First-principles data

monoclinic Ag<sub>4</sub>Sb (space group C2/m, No. 12) / DFT-PBEsol / heat of formation 0.02 eV/atom
monoclinic BiSb<sub>3</sub>Te<sub>3</sub>S<sub>3</sub> (space group Cm, No. 8) / r2SCAN+rVV10 / electron effective mass along [010] 0.15 m₀ / conduction-band effective mass at 2° from the c axis 0.19 m₀ / effective mass of conduction electrons along a direction inclined 2° to the reciprocal lattice vector a* 0.58 m₀
monoclinic La<sub>5</sub>Ni<sub>2</sub> (space group C2/c, No. 15) / DFT-r2SCAN / electron occupation of the 5d subshell per lanthanum atom 2.3 / occupied La 5d band center relative to the Fermi level -1.38 eV / electron occupation of the 4f subshell per lanthanum atom 0.1 / occupied La 4f band center relative to the Fermi level -1.26 eV / electron occupation of the 3d subshell per nickel atom 8.8 / occupied Ni 3d band center relative to the Fermi level -2.10 eV
monoclinic K<sub>2</sub>AuAsS<sub>4</sub> (space group P2<sub>1</sub>/m, No. 11), neutral missing potassium atom (11-fold site), 32-atom host supercell, chemical potentials taken from the elemental phases / DFT-r2SCAN / defect formation enthalpy ΔH<sub>f</sub> 4.10 eV
dysprosium orthoaluminate perovskite, CB electrons / DFT-HSE06 / max. power factor/τ (T = 300 K) 8.5 ×10¹⁰ W/(m K² s) / max. power factor/τ (T = 600 K) 20 ×10¹⁰ W/(m K² s) / max. power factor/τ (T = 900 K) 34 ×10¹⁰ W/(m K² s)
monoclinic Zr<sub>3</sub>Nb<sub>2</sub>Ge<sub>3</sub> (space group C2/m, No. 12) / DFT-r2SCAN / heat of formation -0.73 eV/atom
monoclinic CsSb<sub>2</sub>F<sub>7</sub> (space group C2/c, No. 15), mobile holes (h⁺) / HSE06+SOC / S (900 K, doping 1e+18 cm⁻³) 722 μV/K / S (900 K, doping 1e+19 cm⁻³) 524 μV/K / S (900 K, doping 1e+20 cm⁻³) 326 μV/K / S (900 K, doping 1e+21 cm⁻³) 130 μV/K
trigonal RbLiCrO<sub>4</sub> (space group P31c, No. 159) / DFT-r2SCAN / Kurtz–Perry effective second-harmonic generation coefficient d<sub>KP</sub> 1.46 pm/V / d<sub>max</sub> for E(2ω) ∥ E(ω) 2.72 pm/V / Miller's ratio 0.302 pm/V
orthorhombic Ba<sub>4</sub>Ag<sub>3</sub>Sn (space group Pmm2, No. 25) / DFT-r2SCAN / principal EFG component V<sub>zz</sub> at the Sn site -12.8 ×10²¹ V/m² / quadrupole asymmetry parameter for tin 0.20
α-trisilicon tetranitride (space group P31c, No. 159), nitrogen-site phosphorus, 6c site (0.0, 0.69, 0.04) / r2SCAN with HSE06 band edges / ZPL (h⁺ capture at q = -2) 4.67 eV / relaxation energy for hole capture in charge state -2 1.46 eV / mean phonon energy ħω for hole capture at q = -2 82 meV / classical NMP hole-capture barrier (initial charge state -2) 1.78 eV / PL peak position for radiative hole capture by the -2 charge state 3.22 eV / photoluminescence linewidth at room temperature for recombination of a valence-band hole with the defect in charge state -2 0.85 eV
Ag2WSe4 (space group I-42m), (001) surface / r2SCAN+rVV10 / surface ionization energy 5.38 eV
ErBe13 (space group Fm-3c) / DFT-r2SCAN / principal EFG component V<sub>zz</sub> at the Er site 0.00 ×10²¹ V/m²
trigonal WReS<sub>2</sub>Te<sub>2</sub> (space group P-3m1, No. 164) / DFT (LDA) / D(E) averaged from about 0.4 eV below to about 0.4 eV above E<sub>F</sub> 0.382 states/eV per atom
Hf<sub>x</sub>Nb<sub>1−x</sub>O<sub>2</sub> (x = 0.625) (space group P2<sub>1</sub>/c, No. 14), disordered solid solution / DFT-HSE06 / theoretical band gap 1.36 eV
Sn7GeO16 (space group Immm) / DFT-r2SCAN / ⟨q<sub>Bader</sub>⟩(Sn) 2.63 e / ⟨q<sub>Bader</sub>⟩(Ge) 2.54 e / ⟨q<sub>Bader</sub>⟩(O) -1.31 e
rhombohedral Rh<sub>2</sub>Cu<sub>3</sub> (space group R-3m, No. 166) / HSE03 / average volume per atom 12.8 Å³ per atom
monolayer WSi2N4 on Ag(100) / r2SCAN+rVV10 with HSE06 band edges (remark: this method failed a lab check: a barrier's change between two contacts, against spectra) / E<sub>c</sub> − E<sub>F</sub> at the interface 0.642 eV / E<sub>F</sub> − E<sub>v</sub> at the interface 2.052 eV
orthorhombic Rb<sub>3</sub>K<sub>3</sub>OTe<sub>2</sub> (space group Fmm2, No. 42) / r2SCAN+D3(BJ)-ATM / lowest optical phonon frequency at Γ (imaginary shown as negative) 36.09 cm⁻¹ / ε<sub>∞</sub> (isotropic average) 3.857 / directionally averaged long-wavelength refractive index 1.964
Pd5Au2Sn (space group I4/mmm), (116) surface / DFT-r2SCAN / work function Φ 4.93 eV
rhombohedral V<sub>3</sub>Ru<sub>4</sub>Si (space group R-3m, No. 166) / DFT-r2SCAN / interband imaginary permittivity ε″ at 3 eV 32 / interband imaginary permittivity ε″ at 5 eV 13
monoclinic barium bismuth oxide (space group C2/m, No. 12), mobile holes (h⁺) / HSE06+SOC / S (300 K, doping 1e+18 cm⁻³) 624 μV/K / S (300 K, doping 1e+19 cm⁻³) 425 μV/K / S (300 K, doping 1e+20 cm⁻³) 228 μV/K / S (300 K, doping 1e+21 cm⁻³) 62 μV/K
monoclinic Y<sub>4</sub>Te<sub>3</sub>Se<sub>3</sub>S (space group C2, No. 5) / DFT-r2SCAN / hole conductivity effective mass (directional harmonic mean) 0.643 m₀ / highest phonon frequency at q = 0 for the cell used in the calculation 266.6 cm⁻¹
AgAs3 (space group R-3m), (11-26) surface / r2SCAN+rVV10 / work function Φ 4.41 eV
LaPt3In3 (space group P63/m) / DFT-r2SCAN / NN Pt–In separation 2.68 Å / NN La–Pt separation 3.13 Å